{"formula": "MnPd6Pt", "sg": "Fm-3m", "xc": "r2SCAN", "CIE 1976 lightness": 84, "a*": 2, "color parameter b*": 4, "CIELAB chroma": 4}
{"formula": "V2MnSi", "sg": "Ama2", "xc": "r2SCAN", "elastic stiffness constant C11 [GPa]": 326, "elastic stiffness constant C12 [GPa]": 55.2, "elastic stiffness constant C13 [GPa]": 49.7, "elastic stiffness constant C22 [GPa]": 325, "elastic stiffness constant C23 [GPa]": 81.2, "elastic stiffness constant C33 [GPa]": 327}
{"formula": "MnP-type FeP", "sg": "Pnma", "xc": "HSE06", "theoretical band-gap energy [eV]": 0.00}
{"formula": "C14H12Cl2O2", "sg": "P-1", "xc": "r2SCAN+rVV10", "density-of-states mass of conduction electrons [m_0]": 6.2, "effective DOS Nc (T = 300 K) [cm⁻³]": 3.9e+20, "ΔE to next CB [eV]": 0.03, "hole eff. mass [m_0]": 3.0, "hole DOS mass mdh [m_0]": 5.4, "VB effective density of states at 300 K [cm⁻³]": 3.2e+20}
{"formula": "HgAs2", "sg": "P-3m1", "xc": "HSE06 + SOC", "undoped Seebeck coefficient α at 300 K (scattering rate ∝ DOS) [uV/K]": -166, "undoped Seebeck coefficient α at 600 K (scattering rate ∝ DOS) [uV/K]": -112, "undoped Seebeck coefficient α at 900 K (scattering rate ∝ DOS) [uV/K]": -75}
{"formula": "wolframite-type GaTaO4", "sg": "P2/c", "case": "Ti on Ta's site, in the growth that favours it most", "xc": "r2SCAN with HSE06 band edges", "remark": "further charges may be stable", "formation energy in the +1 charge state with the Fermi level at the valence band maximum [eV]": 1.10, "formation energy in the 0 charge state with the Fermi level at the valence band maximum [eV]": 1.80, "formation energy in the -1 charge state with the Fermi level at the valence band maximum [eV]": 2.95, "formation energy in the -2 charge state with the Fermi level at the valence band maximum [eV]": 7.94}
{"formula": "YbCu2", "sg": "Imma", "xc": "r2SCAN", "formation enthalpy [eV/atom]": -0.22}
{"formula": "wolframite-type MnMoO4", "sg": "P2/c", "xc": "r2SCAN+U and HSE06", "wavenumber ν̃ of the most intense IR line [cm^-1]": 551, "intensity of the strongest IR band [km/mol]": 1850, "total infrared intensity [km/mol]": 6460, "frequency of the highest polar LO mode [cm^-1]": 875}
{"formula": "Cu2WS4/HfNI heterobilayer", "xc": "r2SCAN+rVV10 with HSE06 band edges", "CBO (top layer − the bottom layer) [eV]": -0.0154}
{"formula": "Fm-3m CoSi2(110) on Ia-3 Ho2O3(110)", "xc": "r2SCAN+rVV10 with HSE06 band edges", "remark": "this method failed a lab check: a barrier's change between two metals on one substrate; 4f levels left out", "φBn [eV]": 1.87, "φBp [eV]": 3.66}
{"formula": "La2Mg16Ag", "sg": "R3m", "case": "neutral lanthanum-site vacancy, Wyckoff 3a, (x, y, z) = (0, 0, 0.34), La-rich chemical potentials", "xc": "r2SCAN", "E_form [eV]": 2.89}
{"formula": "Mn6Co5Zn", "sg": "Cmmm", "xc": "r2SCAN", "volume [A^3/atom]": 12.2}
{"formula": "PbCdSe2", "sg": "P3m1", "case": "at p = 8 GPa", "xc": "r2SCAN", "volume [A^3/atom]": 28.5}
{"formula": "amorphous Al-Hf-O-N (cation ratio Al:Hf = 62:38, N/(N+O) = 0.12)", "xc": "r2SCAN with HSE06's shift", "remark": "a learned potential made the glass", "theoretical optical gap E_opt from Tauc extrapolation [eV]": 4.677, "refractive index at a wavelength of 633 nm": 1.947}
{"formula": "Ca2Pt2Cu", "sg": "Immm", "xc": "r2SCAN", "volume [A^3/atom]": 20.3}
{"formula": "CaMn4O6", "sg": "P21", "xc": "HSE06", "theoretical band-gap energy [eV]": 2.12}
{"formula": "Mn2FeCo", "sg": "P4mm", "xc": "r2SCAN", "formation enthalpy [eV/atom]": -0.12}
{"formula": "BaMg2Sb2", "sg": "C2/c", "case": "Te substituting for Sb, 1 in 16", "xc": "PBEsol", "substitution energy [eV]": 0.01}
{"formula": "CdZn3S4", "sg": "Amm2", "case": "biaxially strained by +0.8% in the (001) plane", "xc": "MS1", "E(ε) − E(0) [meV per atom]": 0.680, "avg. in-plane stress (+ = tension) [GPa]": 0.624}
{"formula": "MgRbCl3", "sg": "Pm-3m", "xc": "PBEsol", "remark": "without LO-TO splitting", "highest Γ-point phonon frequency [cm^-1]": 277}
{"formula": "rutile tin dioxide", "sg": "P42/mnm", "case": "calculated at 300 K", "xc": "r2SCAN", "lattice thermal conductivity [W/(m K)]": 46, "lattice thermal conductivity without isotope scattering [W/(m K)]": 49, "phonon thermal conductivity κph in grains of size 100 nm [W/(m K)]": 24, "phonon thermal diffusivity [mm²/s]": 18, "CV [MJ/(m³ K)]": 2.54, "mode-heat-capacity-weighted average anharmonic linewidth as a percentage of frequency": 0.67, "measured": "thermal conductivity 30.3 W/(m K) (ceramic, 311 K, 98% SnO2, bulk density 6.62 g/cm3)"}
{"formula": "BaZnIn2Al", "sg": "I-4m2", "xc": "r2SCAN", "partial DOS of Ba 5d states at EF per eV and Ba atom": 0.38, "partial DOS of Zn 3d states at EF per eV and Zn atom": 0.010, "partial DOS of In 5s states at EF per eV and In atom": 0.025, "partial DOS of In 5p states at EF per eV and In atom": 0.44, "partial DOS of Al 3p states at EF per eV and Al atom": 0.25}
{"formula": "Ba2LaSnS5", "sg": "Cmc21", "xc": "r2SCAN+rVV10", "partial DOS of Ba 5d states at EF per eV and Ba atom": 0.008, "partial DOS of La 5d states at EF per eV and La atom": 0.019, "partial DOS of La 4f states at EF per eV and La atom": 0.003, "partial DOS of Sn 5s states at EF per eV and Sn atom": 0.16, "partial DOS of Sn 5p states at EF per eV and Sn atom": 0.047, "partial DOS of S 3p states at EF per eV and S atom": 0.040}
{"formula": "Ba3Zn2O5", "sg": "P21/m", "xc": "r2SCAN+rVV10", "net magnetization [Bohr magnetons per atom]": 0.00}